DFT results

When RbCaHgBr$_5$ [C2/c] is calculated with r2SCAN+rVV10, the field gradient Vzz (Rb) is 3.57 ×10²¹ V/m², the field gradient's asymmetry (Rb) is 0.22, the quadrupole coupling size (Rb) is 11.5 MHz, the highest NQR line (Rb) is 5.81 MHz, the field gradient Vzz (Ca) is -2.23 ×10²¹ V/m² and the field gradient's asymmetry (Ca) is 0.15.